{"formula": "orthoferrite YFeO₃", "case": "(100) slab, outermost layer 2 O, subsurface Y", "xc": "r2SCAN+U", "filled surface states above valence top [eV]": 0.24, "tensile surface stress averaged over directions [N/m]": 0.9}